Simulation summary

YPt2Ge2 (P4/nmm) by r²SCAN+rVV10 → cell volume V 182.3 Å³, number of formula units Z 2, volume per atom 18.23 Å³
Ta₃Ge₄Si₂ (C222, No. 21) by DFT (PBEsol) → cell volume V 276.3 Å³, number of formula units Z 2
CeEuAgSi₃ (Fmmm, No. 69) by r2SCAN meta-GGA → cell volume V 1053 Å³, number of atoms in the cell 48
Sr3Pd2Au2Sn4 (Immm) by r2SCAN meta-GGA → cell volume V 586.1 Å³, number of atoms in the cell 22
SnGe₃Si₂N₈ (Pm, No. 6) by MACE-MPA-0 (machine-learned potential) → cell volume V (14 atoms) 176.2 Å³, volume per atom 12.58 Å³
BeSe (P63/mmc) by SCAN → cell volume V (4 atoms) 59.20 Å³
RbYCdTe₃ (Cmcm, No. 63) by r²SCAN+rVV10 → cell volume V (Z = 4) 843.4 Å³
MoSiC₂ (P6₃mc, No. 186) by PET-OMAD-S (machine-learned potential) → cell volume V (8 atoms) 91.54 Å³, volume per atom 11.44 Å³
KClF₂ (R-3m, No. 166) by DFT (PBEsol) → cell volume V (hexagonal axes) 208.4 Å³, number of formula units Z 3, volume per atom 17.36 Å³
Y₂In₂AlN₅ (C2/m, No. 12) by SevenNet-0+D3(BJ) (machine-learned potential) → cell volume V 249.0 Å³, number of atoms in the cell 20
Ca2AcBiO6 (R3) by r2SCAN meta-GGA → cell volume V (hexagonal axes) 470.4 Å³, number of formula units Z 3
MnCr₂Co₅ (Cmmm, No. 65) by r²SCAN+rVV10 → cell volume V 162.8 Å³, number of atoms in the cell 16
Li₂NiTiO₄ (I4/mmm, No. 139) by r²SCAN+U → cell volume V 136.2 Å³, number of formula units Z 2, volume per atom 8.510 Å³
CaTl2O2 (R-3m) by r²SCAN+rVV10 → cell volume V (hexagonal axes) 285.1 Å³, number of formula units Z 3, volume per atom 19.01 Å³
La₄HfZr₃Ge₄ (C2/m, No. 12) by DFT (PBEsol) → cell volume V 583.2 Å³, number of atoms in the cell 24, volume per atom 24.30 Å³
K₂LiRuF₆ (I4/mmm, No. 139) by r2SCAN meta-GGA → cell volume V 261.0 Å³, number of formula units Z 2